{"compound": "LiAuO2", "space_group": "No. 63", "method": "DFT-PBEsol", "lowest zone-centre optic mode frequency (negative when imaginary) [cm⁻¹]": -182.2}
{"compound": "Y3ScAu4", "space_group": "No. 123", "method": "PET-OMat-S (machine-learned potential)", "lowest zone-centre optic mode frequency (negative when imaginary) [cm⁻¹]": 34.87}
{"compound": "MnPd2In", "space_group": "No. 225", "system": "+1.5% (001) biaxial strain, out-of-plane dimension fixed", "method": "DFT-HSE06", "lowest zone-centre optic mode frequency (negative when imaginary) [cm⁻¹]": 94.13}
{"compound": "SiBr2Cl", "space_group": "No. 12", "system": "under 0.5 GPa pressure", "method": "DFT (LDA)", "lowest zone-centre optic mode frequency (negative when imaginary) [cm⁻¹]": 38.53}
{"compound": "PtS", "space_group": "P42/m", "system": "-3% uniaxial strain along [110]", "method": "PET-MAD-S 1.6 (machine-learned potential)", "lowest zone-centre optic mode frequency (negative when imaginary) [cm⁻¹]": 84.69}
{"compound": "In3Ga2AlSb6", "space_group": "Pmm2", "method": "DFT-PBEsol", "lowest zone-centre optic mode frequency (negative when imaginary) [cm⁻¹]": 31.60, "mean κ_lat (T = 300 K) [W m-1 K-1]": 8.884, "directionally averaged lattice thermal conductivity at 300 K without isotope scattering [W m-1 K-1]": 8.943}
{"compound": "TlGa3Al2As6", "space_group": "P3m1", "method": "DFT-r2SCAN", "lowest zone-centre optic mode frequency (negative when imaginary) [cm⁻¹]": 28.45}
{"compound": "Ca3WO6", "space_group": "No. 14", "method": "DFT-PBEsol", "lowest zone-centre optic mode frequency (negative when imaginary) [cm⁻¹]": 73.08, "average high-frequency dielectric constant": 4.424, "directionally averaged long-wavelength refractive index": 2.103}
{"compound": "Rb3La3S3Te2Se", "space_group": "No. 8", "method": "SevenNet-0 (machine-learned potential)", "lowest zone-centre optic mode frequency (negative when imaginary) [cm⁻¹]": 43.33}
{"compound": "Pd5Ag4", "space_group": "No. 12", "method": "PET-OMAD-S (machine-learned potential)", "lowest zone-centre optic mode frequency (negative when imaginary) [cm⁻¹]": 76.73}
{"compound": "K2CaZnF6", "space_group": "No. 225", "method": "DFT-r2SCAN", "lowest zone-centre optic mode frequency (negative when imaginary) [cm⁻¹]": -67.46, "average high-frequency dielectric constant": 2.106, "directionally averaged long-wavelength refractive index": 1.451, "birefringence (ne − no)": 0.000}
{"compound": "TiRu2", "space_group": "Fd-3m", "system": "on the lattice of TiCo2", "method": "DFT-r2SCAN", "lowest zone-centre optic mode frequency (negative when imaginary) [cm⁻¹]": -139.9}